formula & space group & case & functional & remark & result \\
\hline
CrB-type strontium monogermanide & Cmcm, orthorhombic & electrons as charge carriers & r²SCAN + SOC & The undoped crystal's own electrons and holes change the coefficient by 10 μV/K or more up to 10²¹ per cm³ at 300 K, up to 10²¹ at 600 K and up to 10²¹ at 900 K, and the second set's often at heavier doping and lower temperature too. Those values hang on the overlap, and on giving electrons and holes the same relaxation time. r2SCAN can close a real gap & thermopower S with 1e+18 carriers/cm³ at 900 K -16 μV/K; thermopower S with 1e+19 carriers/cm³ at 900 K -16 μV/K; thermopower S with 1e+20 carriers/cm³ at 900 K -16 μV/K; thermopower S with 1e+21 carriers/cm³ at 900 K -22 μV/K \\
MgP2 & P43212 & holes & r²SCAN + SOC & - & thermopower S with 1e+18 carriers/cm³ at 900 K 781 μV/K; thermopower S with 1e+19 carriers/cm³ at 900 K 584 μV/K; thermopower S with 1e+20 carriers/cm³ at 900 K 386 μV/K; thermopower S with 1e+21 carriers/cm³ at 900 K 191 μV/K \\
CuGaCOCl4 & P-1 & holes & HSE06 + SOC & The holes are so heavy that they may hop rather than move in bands, which the calculation assumes & thermopower S with 1e+18 carriers/cm³ at 900 K 829 μV/K; thermopower S with 1e+19 carriers/cm³ at 900 K 630 μV/K; thermopower S with 1e+20 carriers/cm³ at 900 K 432 μV/K; thermopower S with 1e+21 carriers/cm³ at 900 K 232 μV/K \\
CaPtF6 & R-3 & electrons & HSE06 + SOC & The electrons are so heavy that they may hop rather than move in bands, which the calculation assumes & thermopower S with 1e+18 carriers/cm³ at 900 K -881 μV/K; thermopower S with 1e+19 carriers/cm³ at 900 K -683 μV/K; thermopower S with 1e+20 carriers/cm³ at 900 K -484 μV/K; thermopower S with 1e+21 carriers/cm³ at 900 K -285 μV/K \\
monoclinic tin thiohypodiphosphate (Sn2P2S6) & P2_1/c, monoclinic & positive charge carriers (holes) & r²SCAN + SOC & - & thermopower S with 1e+18 carriers/cm³ at 900 K 725 μV/K; thermopower S with 1e+19 carriers/cm³ at 900 K 527 μV/K; thermopower S with 1e+20 carriers/cm³ at 900 K 329 μV/K; thermopower S with 1e+21 carriers/cm³ at 900 K 138 μV/K \\
tetragonal MgHgZn2S4 & I-42m, tetragonal & electrons as charge carriers & HSE06 + SOC & - & thermopower S with 1e+18 carriers/cm³ at 900 K -442 μV/K; thermopower S with 1e+19 carriers/cm³ at 900 K -250 μV/K; thermopower S with 1e+20 carriers/cm³ at 900 K -94 μV/K \\
YSc(AsO4)2 & I-4m2 & holes & r²SCAN + SOC & - & thermopower S with 1e+18 carriers/cm³ at 900 K 869 μV/K; thermopower S with 1e+19 carriers/cm³ at 900 K 670 μV/K; thermopower S with 1e+20 carriers/cm³ at 900 K 472 μV/K; thermopower S with 1e+21 carriers/cm³ at 900 K 277 μV/K \\
cubic cobalt triantimonide (CoSb3) & Im-3, cubic & positive charge carriers (holes) & HSE06 + SOC & - & thermopower S with 1e+18 carriers/cm³ at 900 K 300 μV/K; thermopower S with 1e+19 carriers/cm³ at 900 K 255 μV/K; thermopower S with 1e+20 carriers/cm³ at 900 K 168 μV/K \\